Calculated properties

Formula  Space group  Case  Method  Remark  Result  experiment
C12H8Cl2N2  P21/c  -  r²SCAN+rVV10 shifted to the HSE06 gap  -  theoretical absorption onset relative to the band gap 0.38 eV; direct absorption onset at α = 10 μm⁻¹ 3.50 eV; 589 nm absorption coefficient due to k-conserving transitions 0.00 per μm  -
Ca2ZrO3  P63/mmc  -  DFT (r2SCAN)  -  mass density 4.71 g/cc; E_compound − E_competing phases 80 meV per atom; cohesive energy E_c 6.10 eV/atom  -
ordered Sn0.5Ge0.5Se0.5S0.5  Pmc21  (0 0 1)-oriented surface  r²SCAN+rVV10  -  surface energy γ 0.30 J/m2  -
BaSn3  P63/mmc  -  r²SCAN, harmonic  -  highest phonon frequency calculated with r2SCAN 142 cm⁻¹; ω_min at cell-doubling q-points (r2SCAN, negative if imaginary) 25 cm⁻¹; upper edge divided by lower edge of the lowest-frequency gap in the r2SCAN phonon spectrum (set to 1 without a gap) 1; r2SCAN rms vibrational amplitude of Sn per Cartesian direction at 0 K 0.0445 Å; centroid of the Sn-projected phonon DOS calculated with r2SCAN 85 cm⁻¹; mean force constant of Sn (r2SCAN) 56 N/m  -
La4Pd3Al  Pmm2  -  DFT (r2SCAN)  -  plasma frequency 2.86 eV; square root of the mean-square Fermi velocity 3.24 ×10⁵ m/s; ρ_0λ product 21.3 ×10⁻¹⁶ Ω m²; minimum plasma frequency 2.02 eV; plasma frequency along the direction where it is highest 3.20 eV; ρλ along the most favorable axis 17.1 ×10⁻¹⁶ Ω m²  -
CuGa3As2Se2  P-4m2  electrons  HSE06 with spin–orbit coupling  -  thermopower S with 1e+18 carriers/cm³ at 900 K -354 μV/K; thermopower S with 1e+19 carriers/cm³ at 900 K -189 μV/K; thermopower S with 1e+20 carriers/cm³ at 900 K -122 μV/K  -
LaSc2Mg  P4mm  -  DFT (r2SCAN)  -  Re ε_r at 633 nm wavelength -8.4; imaginary permittivity ε″ at 633 nm 17  -
amorphous Co-Nb-Ta (12 at.% Nb and 5 at.% Ta, balance Co)  -  -  DFT (r2SCAN)  a learned potential made the glass; some cells are partly ordered  phonon heat capacity C_v(100 K) in the harmonic approximation 0.208 J/(g K); phonon heat capacity C_v(150 K) in the harmonic approximation 0.274 J/(g K); phonon heat capacity C_v(200 K) in the harmonic approximation 0.307 J/(g K); phonon heat capacity C_v(250 K) in the harmonic approximation 0.325 J/(g K); phonon heat capacity C_v(300 K) in the harmonic approximation 0.335 J/(g K); phonon heat capacity C_v(400 K) in the harmonic approximation 0.346 J/(g K)  -
YAs3O9  Cc  -  DFT (r2SCAN)  signs depend on the cell's orientation  second-order NLO tensor element d32 1.62 pm/V; second-order NLO tensor element d11 0.79 pm/V; second-order NLO tensor element d33 -0.61 pm/V; second-order NLO tensor element d13 -0.56 pm/V; second-order NLO tensor element d12 -0.38 pm/V; second-order NLO tensor element d31 -0.24 pm/V  -
Ba3Ir2Sn4  C2/m  -  DFT (r2SCAN)  -  stiffness coefficient c11 50.5 GPa; stiffness coefficient c12 42.1 GPa; stiffness coefficient c13 23.1 GPa; stiffness coefficient c22 96.7 GPa; stiffness coefficient c23 20.6 GPa; stiffness coefficient c33 112 GPa  -
Sc2CoSi2  C2/m  -  DFT (r2SCAN)  -  theoretical energy band gap 0.00 eV  -
Zr4AlN2  Cmcm  -  DFT (r2SCAN)  -  interband contribution to ε_2 at 0.5 eV 43; interband contribution to ε_2 at 0.75 eV 35; interband contribution to ε_2 at 1 eV 28; interband contribution to ε_2 at 1.25 eV 24; interband contribution to ε_2 at 1.5 eV 24; interband contribution to ε_2 at 2 eV 17  -
ordered FeGe0.5Si0.5  P4/mmm  -  DFT (r2SCAN)  -  occupation n_3p per Si atom 2.8; occupied Si 3p band center relative to the Fermi level -5.80 eV  -
ordered NbSe0.5S1.5  P3m1  -  r²SCAN+rVV10  -  colour parameter L* 63; a* coordinate in CIELAB color space 1; b* -7; chroma in the CIE L*a*b* colour space 7  -
GdVO4  I41/amd  at 600 K  DFT (r2SCAN)  -  ω at 50% κ_ph accumulation 63 cm⁻¹; ω at 90% κ_ph accumulation 252 cm⁻¹  -
Ag2ScInS4  I-4  SL with (m, n) = (1, 1)  hybrid DFT (HSE06)  -  theoretical energy band gap 2.67 eV  -
PbCdSSe  C2/m  -  vdW-DF2  -  enthalpy of formation -0.61 eV/atom  -
RbTaAs2  I-42d  -  hybrid DFT (HSE06)  -  mass density 4.782 g/cc; average distance from each atom to its closest neighbor 2.725 Å; unit-cell parameter a 7.315 Å; lattice parameter c 10.80 Å; avg. NN distance at the Rb site (4 neighbors) 3.594 Å  -
La3Pd4Si2  C2/m  -  DFT (r2SCAN)  -  hyperbolic window width 0.00 eV; mean ε2 over 800–2500 nm (interband only, no Drude term) 36  -
ZnAs2Cl2  P2/m  -  rev-vdW-DF2  -  enthalpy of formation -0.73 eV/atom  -
Ru2RhPt  Pmma  -  DFT (r2SCAN)  -  Bader partial charge averaged over Ru sites 0.16 e; Bader partial charge averaged over Rh sites 0.04 e; Bader partial charge averaged over Pt sites -0.36 e  -
YSc2Fe  P21/m  -  DFT (r2SCAN)  -  enthalpy of formation 0.08 eV/atom  -
(H3O)2HfF6  C2/c  -  r²SCAN+rVV10  -  enthalpy of formation -2.30 eV/atom  -
InGeI3  R-3  -  r²SCAN+rVV10  -  shear elastic modulus 4 GPa; E-modulus 12 GPa  -
Bi2CmO4Br  P4/mmm  -  DFT (r2SCAN)  -  energy above the hull (EAH) 0.0 meV per atom; cohesive energy E_c 4.69 eV/atom; mass density 9.30 g/cc; net magnetic moment 0.00 μB per formula unit; formation energy per atom including spin-orbit coupling -1.940 eV/atom  -
BeAl2S4  I-42m  T/K = 600  DFT (r2SCAN)  -  percentage ratio of third-order to harmonic forces under classical thermal sampling 22; percent of heat-carrying phonon scattering due to four-phonon processes 10; percentage of lattice thermal conductivity from wave-like tunnelling 2  -
ordered TaGe0.75Sn0.25  Pm  -  DFT (r2SCAN)  -  mass density 11.56 g/cc; average distance from each atom to its closest neighbor 2.749 Å; unit-cell parameter a 6.901 Å; length of lattice vector b 2.872 Å; lattice parameter c 7.848 Å; β (conventional cell) 101.8 degrees  -
Hf10Ge7  P-31m  -  DFT (r2SCAN)  -  Bader partial charge averaged over Hf sites 1.22 e; Bader partial charge averaged over Ge sites -1.74 e  -
Na2Cr2SiS6  C2/m  -  DFT (r2SCAN)  -  electric field gradient V_zz at Na -0.54 ×10²¹ V/m²; Na quadrupolar asymmetry parameter η_Q 0.07; magnitude of the Na quadrupole coupling constant 1.35 MHz; highest Na NQR frequency 0.677 MHz; electric field gradient V_zz at Cr 0.73 ×10²¹ V/m²; Cr quadrupolar asymmetry parameter η_Q 0.57  -
monoclinic lutetium niobate (010)/orthorhombic disilicon dinitride oxide (110) heterostructure  -  -  r²SCAN+rVV10 with HSE06 band edges  -  VBO (LuNbO4 relative to Si2N2O) -1.93 eV; CBO (LuNbO4 relative to Si2N2O) -3.38 eV  -
chopinite Mg3(PO4)2  P21/c  -  DFT (r2SCAN)  -  energy above the hull (EAH) 0.0 meV per atom; cohesive energy E_c 5.52 eV/atom; mass density 3.06 g/cc  density 2.76 g/cm³ (farringtonite, calculated from X-ray cell)
AgGaTeSe  I212121  -  r²SCAN+rVV10  -  electric field gradient V_zz at Ag 3.72 ×10²¹ V/m²; Ag quadrupolar asymmetry parameter η_Q 0.50; electric field gradient V_zz at Ga -0.50 ×10²¹ V/m²; Ga quadrupolar asymmetry parameter η_Q 0.48; magnitude of the Ga quadrupole coupling constant 2.08 MHz; highest Ga NQR frequency 1.08 MHz  -